Simulation summary

crystal & symmetry & system & experimental value & theory & remark & result \\
\hline
RuIr$_{2}$Te$_{6}$ & C2/m, monoclinic & - & - & r²SCAN & - & G 58 GPa; modulus of elasticity in tension 146 GPa \\
MnCrTiO6 & P42nm & - & - & r2SCAN+U & - & oxygen 2p occupation number per atom 4.9; centre of gravity of the occupied O 2p states with respect to the top of the valence band -3.41 eV \\
C$_{6}$H$_{22}$CuN$_{4}$O$_{8}$ & P$\bar{1}$, triclinic & - & - & HSE & - & magnitude of the largest Cu magnetic moment within atomic spheres 0.70 Bohr magnetons \\
Cs$_{3}$Mg$_{2}$PuCl$_{9}$ & P$\bar{3}$m1, trigonal & - & - & r2SCAN+rVV10 & - & electron density-of-states effective mass 0.25 mₑ; effective conduction band density of states (300 K) 3.2e+18 cm⁻³; energy separation to the next conduction band of the same spin 0.20 eV; spin splitting between the conduction band edges 0.20 eV; hole density-of-states effective mass 14 mₑ; valence band effective density of states N$_{v}$ at 300 K 1.3e+21 cm⁻³ \\
CdZn$_{4}$Se$_{5}$ & I$\bar{4}$m2, tetragonal & vacancy on the selenium sublattice (VSe), Wyckoff 4f, x = 0, y = 0.5, z = 0.06 & - & HSE & further charges may be stable & transition level (0/+2) above E$_{v}$ 0.98 eV; transition level (0/+2) below E$_{c}$ 1.13 eV \\
AuGaTiS4 & P63mc & - & - & r2SCAN+rVV10 & the magnetic order is undecided & highest magnetic moment on any atom 0.26 Bohr magnetons; magnetisation μ$_{0M}$ 0.00 T; unsigned degree of spin polarisation at E$_{F}$ 0.00 %; min(E$_{non}$-FM) − E$_{FM}$ 0.0 meV per magnetic atom \\
K$_{5}$Br$_{4}$F & I4/mmm, tetragonal & - & - & r2SCAN+rVV10 & - & m$_{e}$* in the ab plane 0.49 mₑ; m$_{e}$* along c 0.76 mₑ \\
Y8PtSe4S3 & R-3m & - & - & r²SCAN & - & average Bader charge of Y 1.75 e; average Bader charge of Pt -2.65 e; average Bader charge of Se -1.55 e; average Bader charge of S -1.71 e \\
hexagonal Bi$_{2}$Ge$_{2}$Te$_{5}$ & P$\bar{3}$m1, trigonal & - & density = 7.244 g/cm³ (trigonal, from X-ray cell) & r2SCAN+D4 & - & density 7.08 g/cm3; energy relative to competing phases 43 meV atom⁻¹ \\
Cs$_{2}$TlIrCl$_{6}$ & Fm$\bar{3}$m, cubic & 193Ir Mössbauer effect & - & r2SCAN+rVV10 & - & Ir isomer shift relative to Ir metal -2.03 mm/s; quadrupole splitting (QS) at the Ir site 0.00 mm/s \\
CuTaS$_{3}$ & Pnma, orthorhombic & absolute temperature 300 K & - & r²SCAN & - & lattice thermal conductivity 7.6 W/(m·K); lattice thermal conductivity κ$_{l}$ in the absence of isotopic disorder 7.7 W/(m·K); lattice thermal conductivity at a crystallite size of 100 nm 3.8 W/(m·K); lattice thermal diffusivity 4.1 mm²/s; C$_{V}$ 1.86 MJ/(m³ K); heat-capacity-weighted mean anharmonic linewidth relative to frequency (%) 1.8 \\
Sr$_{2}$CoIrO$_{6}$ & P$\bar{1}$, triclinic & - & - & r2SCAN+U & - & electron density-of-states effective mass 4.0 mₑ; effective conduction band density of states (300 K) 2e+20 cm⁻³; energy separation to the next conduction band of the same spin 0.00 eV; m$_{h}$ 3.2 mₑ; hole density-of-states effective mass 3.2 mₑ; valence band effective density of states N$_{v}$ at 300 K 1.5e+20 cm⁻³ \\
La$_{9}$In$_{4}$C & I4/m, tetragonal & - & - & r²SCAN & - & volume per atom 32.5 A^3/atom \\
LaLu$_{14}$AgBi$_{16}$O$_{48}$ & P1, triclinic & NSP calculation & - & r2SCANh & - & E$_{form}$ -2.38 eV/atom \\
MgPSe$_{3}$(0001) with an In(101) overlayer & - & - & - & r2SCAN+rVV10 & this method failed a lab check: work of separation & interfacial work of separation 0.308 J m⁻² \\
TiNi2Ga on diamond(111) & - & - & - & r2SCAN with HSE06 band edges & this method failed its lab check & Φ$_{Bn}$ 4.14 eV; Φ$_{Bp}$ 1.15 eV \\